First-principles data

| Compound | Symmetry | Method | Result |
|---|---|---|---|
| Sr2CaSbO6 | P21/c | r2SCAN meta-GGA | resistivity–mean free path product along the worst axis 157 ×10⁻¹⁶ Ω m²; degree of spin polarization of the current -100 % |
| Zr2Ag | C2/m | r2SCAN meta-GGA | resistivity–mean free path product along the worst axis 23.4 ×10⁻¹⁶ Ω m² |
| Pd5Pt2Zn2 | Cc | r2SCAN meta-GGA | resistivity–mean free path product along the worst axis 27.3 ×10⁻¹⁶ Ω m² |
| Ca2ZnSn3 | P63/mmc | r2SCAN meta-GGA | resistivity–mean free path product along the worst axis 121 ×10⁻¹⁶ Ω m² |
| V2RhIr | Cmmm | r2SCAN meta-GGA | resistivity–mean free path product along the worst axis 17.0 ×10⁻¹⁶ Ω m² |
| La4InAl3 | R-3m | r2SCAN meta-GGA | resistivity–mean free path product along the worst axis 36.9 ×10⁻¹⁶ Ω m² |
| Sc9In2Ga | P4/mmm | r2SCAN meta-GGA | resistivity–mean free path product along the worst axis 30.1 ×10⁻¹⁶ Ω m²; degree of spin polarization of the current 35 % |
| Hf2TiNbN | P4/mmm | r2SCAN meta-GGA | resistivity–mean free path product along the worst axis 13.1 ×10⁻¹⁶ Ω m² |
| Ag4Se2F | Cmcm | r2SCAN meta-GGA | resistivity–mean free path product along the worst axis 568 ×10⁻¹⁶ Ω m² |
| Hf6AlN | R-3 | r2SCAN meta-GGA | resistivity–mean free path product along the worst axis 23.1 ×10⁻¹⁶ Ω m² |
| Ca2Rh3AlSi4 | P-4m2 | r2SCAN meta-GGA | resistivity–mean free path product along the worst axis 36.6 ×10⁻¹⁶ Ω m² |
| Ca2MnB10 | Pbam | r2SCAN meta-GGA | resistivity–mean free path product along the worst axis 212 ×10⁻¹⁶ Ω m² |
| ZrTi2GaC | P4/mmm | r2SCAN meta-GGA | resistivity–mean free path product along the worst axis 21.2 ×10⁻¹⁶ Ω m²; degree of spin polarization of the current -46 % |
| Sr8Au2Sn | C2/m | r2SCAN meta-GGA | resistivity–mean free path product along the worst axis 56.5 ×10⁻¹⁶ Ω m² |
| Hf2Ti3Cu2 | R3m | r2SCAN meta-GGA | resistivity–mean free path product along the worst axis 28.3 ×10⁻¹⁶ Ω m² |
| Zr5Au3S | P63/mcm | r2SCAN meta-GGA | resistivity–mean free path product along the worst axis 40.3 ×10⁻¹⁶ Ω m²; degree of spin polarization of the current 4 % |
| SrPd2Al | R-3m | r2SCAN meta-GGA | resistivity–mean free path product along the worst axis 39.7 ×10⁻¹⁶ Ω m² |
| SnNbSe2 | P-6m2 | r2SCAN meta-GGA | resistivity–mean free path product along the worst axis 71.2 ×10⁻¹⁶ Ω m² |
| Sr4AgIn | P21/m | r2SCAN meta-GGA | resistivity–mean free path product along the worst axis 52.2 ×10⁻¹⁶ Ω m² |
| Ti3IrO | I4/mcm | r2SCAN meta-GGA | resistivity–mean free path product along the worst axis 25.6 ×10⁻¹⁶ Ω m² |
| ZrFe2B2 | I4/mmm | r2SCAN meta-GGA | resistivity–mean free path product along the worst axis 16.8 ×10⁻¹⁶ Ω m²; degree of spin polarization of the current 45 % |
| MnPdSi | Pnma | r2SCAN meta-GGA | resistivity–mean free path product along the worst axis 24.9 ×10⁻¹⁶ Ω m²; degree of spin polarization of the current 55 % |
| CaZnIn4 | Cmcm | r2SCAN meta-GGA | resistivity–mean free path product along the worst axis 17.4 ×10⁻¹⁶ Ω m² |
| YFeC | Imma | r2SCAN meta-GGA | resistivity–mean free path product along the worst axis 176 ×10⁻¹⁶ Ω m² |
| YRhSi3 | I4mm | r2SCAN meta-GGA | resistivity–mean free path product along the worst axis 18.8 ×10⁻¹⁶ Ω m² |
| Ca2MgPt2 | C2/c | r2SCAN meta-GGA | resistivity–mean free path product along the worst axis 37.3 ×10⁻¹⁶ Ω m² |
| La2Co2Ni | C2/m | r2SCAN meta-GGA | resistivity–mean free path product along the worst axis 41.9 ×10⁻¹⁶ Ω m² |
| Ba2Au4Zn3Sn | P-4m2 | r2SCAN meta-GGA | resistivity–mean free path product along the worst axis 49.5 ×10⁻¹⁶ Ω m² |
| Ca2YAu6 | C2/m | r2SCAN meta-GGA | resistivity–mean free path product along the worst axis 28.3 ×10⁻¹⁶ Ω m² |
| SrYCu10 | Pmmm | r2SCAN meta-GGA | resistivity–mean free path product along the worst axis 19.1 ×10⁻¹⁶ Ω m² |
| Y2Ru2Si2C | C2/m | r2SCAN meta-GGA | resistivity–mean free path product along the worst axis 30.8 ×10⁻¹⁶ Ω m² |
| CoNiSb4 | P2/m | r2SCAN meta-GGA | resistivity–mean free path product along the worst axis 40.3 ×10⁻¹⁶ Ω m² |